Calculated properties

Fe1 Mn8 Ru1 Ti10 (No. 139) | PET-OMat-S (machine-learned potential) | unit cell volume (Z = 2): 537.2 Å³
Na1 Nd1 Pt4 (No. 216) | r²SCAN+rVV10 | cell volume: 439.0 Å³ | number of formula units Z: 4
Ca3 O32 Pd1 V12 (No. 2) | HSE | volume of the conventional unit cell (Z = 1): 640.3 Å³
Pt1 Sn1 Y1 (No. 186) | HISS+SOC | cell volume (Z = 2): 130.6 Å³ | volume per atom: 21.77 Å³
La2AuAl7 (P-4m2) | GGA-PBEsol | unit cell volume: 204.6 Å³ | number of formula units Z: 1
Ge1 Te1 (No. 4) | r²SCAN+D3(BJ) | conventional cell volume: 123.6 Å³ | number of formula units Z: 2
Ta4WSi3 (I4/mcm) | r²SCAN | cell volume: 494.1 Å³ | number of formula units Z: 4
Au2Ga2P2SbAs (P2) | DFT-LDA | conventional cell volume: 175.8 Å³ | number of atoms in the cell: 8
Mn1 Ni1 O4 Zn1 (No. 74) | r²SCAN+U | conventional cell volume (28 atoms): 284.5 Å³ | volume per atom: 10.16 Å³
As3 B2 Ga1 (No. 186) | r²SCAN | volume of the conventional unit cell: 198.1 Å³ | number of formula units Z: 2
C6 Nb1 Ti1 W4 (No. 187) | GGA-PBEsol | cell volume V (12 atoms): 125.6 Å³
Ga2PSb (R-3m) | BLYP | volume of the conventional unit cell (hexagonal axes, 12 atoms): 273.0 Å³
AgAu3Sb (C2/c) | vdW-DF-cx | cell volume: 371.3 Å³ | number of atoms in the cell: 20 | volume per atom: 18.57 Å³
InAlP2 (P3m1) | PBE+D3 | unit cell volume: 92.71 Å³ | number of formula units Z: 1 | volume per atom: 23.18 Å³
Al1 B4 N3 P2 (No. 44) | GGA-PBEsol | cell volume: 184.5 Å³ | number of formula units Z: 2
Cd1 S1 Se4 Zn4 (No. 44) | Stillinger-Weber (force field) | unit cell volume: 462.9 Å³ | number of formula units Z: 2
Cs2 Cu1 Nb1 Se4 (No. 70) | HSE06+D3 | volume of the unit cell (Z = 8): 2008 Å³
Be2 I1 Sb1 (No. 156) | PBE+D3(BJ) | cell volume: 96.30 Å³ | number of atoms in the cell: 4
Ge2 Te3 (No. 164) | optB86b-vdW | unit cell volume (5 atoms): 136.9 Å³
Br1 Rb1 (No. 160) | DFT-LDA | unit cell volume (hexagonal axes): 442.7 Å³ | number of formula units Z: 6
Ag2 S2 Se1 Si1 (No. 36) | HSE06+D3 | unit cell volume (24 atoms): 520.1 Å³
YAu4In (F-43m) | DFT-LDA | volume of the unit cell (24 atoms): 461.9 Å³
BaPr2Lu2O7 (Cmc21) | r²SCAN+rVV10 | volume of the unit cell: 749.3 Å³ | number of atoms in the cell: 48
S4 Sn1 Sr3 (No. 160) | r²SCAN | unit-cell volume (hexagonal axes, Z = 3): 659.0 Å³